NaPuO2 (C2/c, no. 15)
functional: r2SCAN+U
energy above the ground-state hull: 0.0 meV/atom
mass per unit volume: 8.23 g/cm³